Simulation summary

(NH4)2C4O4 [P21/c] / r2SCAN+rVV10 / C 2p PDOS per atom integrated over occupied states 2.2 / VBM-referenced center of mass of the occupied C 2p partial DOS -6.11 eV / H 1s PDOS per atom integrated over occupied states 0.5 / VBM-referenced center of mass of the occupied H 1s partial DOS -8.50 eV / O 2p PDOS per atom integrated over occupied states 4.7 / VBM-referenced center of mass of the occupied O 2p partial DOS -4.22 eV
BrSeSr [Cmce] / r2SCAN+rVV10 / Se 4p PDOS per atom integrated over occupied states 4.8 / Se 4p-band center vs. E_F (occupied states) -1.94 eV / Br 4p PDOS per atom integrated over occupied states 5.7 / Br 4p-band center vs. E_F (occupied states) -2.94 eV
AgAuZr2 [P4mm] / DFT (r2SCAN) / Zr 4d PDOS per atom integrated over occupied states 3.1 / Zr 4d-band center vs. E_F (occupied states) -1.75 eV / Ag 4d PDOS per atom integrated over occupied states 9.7 / Ag 4d-band center vs. E_F (occupied states) -5.38 eV / Au 5d PDOS per atom integrated over occupied states 9.6 / Au 5d-band center vs. E_F (occupied states) -5.17 eV
C14H22Cl4N2NiO10 [P-1] / r2SCAN+rVV10 / C 2p PDOS per atom integrated over occupied states 2.5 / VBM-referenced center of mass of the occupied C 2p partial DOS -5.69 eV / O 2p PDOS per atom integrated over occupied states 4.8 / VBM-referenced center of mass of the occupied O 2p partial DOS -4.11 eV / Cl 3p PDOS per atom integrated over occupied states 5.0 / VBM-referenced center of mass of the occupied Cl 3p partial DOS -3.74 eV
La2PdSi3 [Fmmm] / DFT (r2SCAN) / Si 3p PDOS per atom integrated over occupied states 2.9 / Si 3p-band center vs. E_F (occupied states) -3.05 eV
MoSb2Sc6 [P-62m] / DFT (r2SCAN) / Sc 3d PDOS per atom integrated over occupied states 1.8 / Sc 3d-band center vs. E_F (occupied states) -1.48 eV / Mo 4d PDOS per atom integrated over occupied states 5.7 / Mo 4d-band center vs. E_F (occupied states) -1.47 eV / Sb 5s PDOS per atom integrated over occupied states 1.6 / Sb 5s-band center vs. E_F (occupied states) -9.95 eV
AlNiPd2 [Fm-3m] / DFT (r2SCAN) / Pd 4d PDOS per atom integrated over occupied states 9.4 / Pd 4d-band center vs. E_F (occupied states) -3.66 eV / Ni 3d PDOS per atom integrated over occupied states 8.9 / Ni 3d-band center vs. E_F (occupied states) -1.14 eV / Al 3p PDOS per atom integrated over occupied states 2.2 / Al 3p-band center vs. E_F (occupied states) -4.01 eV
C8H16N4O2 [P21/c] / r2SCAN+rVV10 / N 2p PDOS per atom integrated over occupied states 3.5 / VBM-referenced center of mass of the occupied N 2p partial DOS -4.58 eV
Ca3MgMnO6 [R-3c] / r2SCAN+U / Mn 3d PDOS per atom integrated over occupied states 4.8 / VBM-referenced center of mass of the occupied Mn 3d partial DOS -3.46 eV / O 2p PDOS per atom integrated over occupied states 5.3 / VBM-referenced center of mass of the occupied O 2p partial DOS -1.86 eV
ScSn2Zn [P4/mmm] / DFT (r2SCAN) / Sc 3d PDOS per atom integrated over occupied states 2.1 / Sc 3d-band center vs. E_F (occupied states) -2.16 eV / Zn 3d PDOS per atom integrated over occupied states 10 / Zn 3d-band center vs. E_F (occupied states) -7.69 eV / Sn 5s PDOS per atom integrated over occupied states 1.5 / Sn 5s-band center vs. E_F (occupied states) -7.59 eV
Ac2O2Se [P-3m1] / DFT (r2SCAN) / Se 4p PDOS per atom integrated over occupied states 4.5 / VBM-referenced center of mass of the occupied Se 4p partial DOS -0.94 eV
K2MgMnBr6 [P21/c] / r2SCAN+U+rVV10 / K 3p PDOS per atom integrated over occupied states 6.0 / VBM-referenced center of mass of the occupied K 3p partial DOS -11.86 eV / Mn 3d PDOS per atom integrated over occupied states 5.2 / VBM-referenced center of mass of the occupied Mn 3d partial DOS -3.01 eV / Br 4p PDOS per atom integrated over occupied states 5.7 / VBM-referenced center of mass of the occupied Br 4p partial DOS -1.43 eV
Hf3Ti2Al3 [P63/mcm] / DFT (r2SCAN) / Hf 5d PDOS per atom integrated over occupied states 3.0 / Hf 5d-band center vs. E_F (occupied states) -1.39 eV / Ti 3d PDOS per atom integrated over occupied states 2.8 / Ti 3d-band center vs. E_F (occupied states) -1.10 eV / Al 3p PDOS per atom integrated over occupied states 2.5 / Al 3p-band center vs. E_F (occupied states) -1.99 eV
Ru2AlAs [P4/mmm] / DFT (r2SCAN) / As 4p PDOS per atom integrated over occupied states 3.2 / As 4p-band center vs. E_F (occupied states) -5.67 eV
Ca3Ir4In7 [C2/m] / DFT (r2SCAN) / Ir 5d PDOS per atom integrated over occupied states 8.3 / Ir 5d-band center vs. E_F (occupied states) -2.15 eV / In 5s PDOS per atom integrated over occupied states 1.2 / In 5s-band center vs. E_F (occupied states) -5.92 eV / In 5p PDOS per atom integrated over occupied states 2.2 / In 5p-band center vs. E_F (occupied states) -3.22 eV
F6InNiTl2 [Fm-3m] / r2SCAN+U / In 5s PDOS per atom integrated over occupied states 0.9 / VBM-referenced center of mass of the occupied In 5s partial DOS -4.25 eV / In 5p PDOS per atom integrated over occupied states 0.6 / VBM-referenced center of mass of the occupied In 5p partial DOS -7.32 eV / F 2p PDOS per atom integrated over occupied states 5.6 / VBM-referenced center of mass of the occupied F 2p partial DOS -6.22 eV